Crystal & Symmetry & Method & Result & expt. \\
\hline
Pt₂Cu₅ & #12 & r2SCAN meta-GGA & distance to the convex hull 35 meV per atom; atomisation energy per atom 4.53 eV per atom; total density of states (TDOS) at EF 0.31 per eV per atom; bare electronic specific heat coefficient γ 5.11 mJ/(mol K²); volumetric mass density 13.26 g/cm^3; spin-orbit-corrected formation energy per atom -0.118 eV per atom & - \\
Pd₆SnTe₂ & #107 & r2SCAN meta-GGA & distance to the convex hull 16 meV per atom; atomisation energy per atom 4.03 eV per atom; total density of states (TDOS) at EF 0.40 per eV per atom; bare electronic specific heat coefficient γ 8.55 mJ/(mol K²); volumetric mass density 9.84 g/cm^3; spin-orbit-corrected formation energy per atom -0.417 eV per atom & Pd6SnTe2 (kojonenite, I4/mmm): density = 10.07 g/cm³ (calculated from X-ray cell) \\
ScPdSn₂ & #123 & r2SCAN meta-GGA & distance to the convex hull 121 meV per atom; atomisation energy per atom 4.20 eV per atom; total density of states (TDOS) at EF 0.47 per eV per atom; bare electronic specific heat coefficient γ 4.44 mJ/(mol K²); volumetric mass density 8.00 g/cm^3; spin-orbit-corrected formation energy per atom -0.534 eV per atom & - \\
Sc₆Pd₅Ge & #71 & r2SCAN meta-GGA & distance to the convex hull 28 meV per atom; atomisation energy per atom 4.93 eV per atom; total density of states (TDOS) at EF 0.60 per eV per atom; bare electronic specific heat coefficient γ 16.8 mJ/(mol K²); volumetric mass density 6.71 g/cm^3 & - \\
Ta2VRh9 & P4/mmm & r2SCAN meta-GGA & distance to the convex hull 8 meV per atom; atomisation energy per atom 6.36 eV per atom; total density of states (TDOS) at EF 0.48 per eV per atom; bare electronic specific heat coefficient γ 13.6 mJ/(mol K²); volumetric mass density 13.14 g/cm^3; spin-orbit-corrected formation energy per atom -0.566 eV per atom & - \\
Ba₂MgAu₃Bi₄ & #115 & r2SCAN+rVV10 & distance to the convex hull 69 meV per atom; atomisation energy per atom 3.39 eV per atom; total density of states (TDOS) at EF 0.15 per eV per atom; bare electronic specific heat coefficient γ 3.5 mJ/(mol K²); volumetric mass density 9.89 g/cm^3; spin-orbit-corrected formation energy per atom -0.570 eV per atom & - \\
GdFeSi & #129 & r2SCAN meta-GGA & distance to the convex hull 44 meV per atom; atomisation energy per atom 4.97 eV per atom; total density of states (TDOS) at EF 0.49 per eV per atom; bare electronic specific heat coefficient γ 3.42 mJ/(mol K²); volumetric mass density 7.23 g/cm^3 & - \\
Sr₃Zn₂Si₄ & #12 & r2SCAN meta-GGA & distance to the convex hull 0.0 meV per atom; atomisation energy per atom 3.52 eV per atom; total density of states (TDOS) at EF 0.22 per eV per atom; bare electronic specific heat coefficient γ 4.68 mJ/(mol K²); volumetric mass density 3.99 g/cm^3 & - \\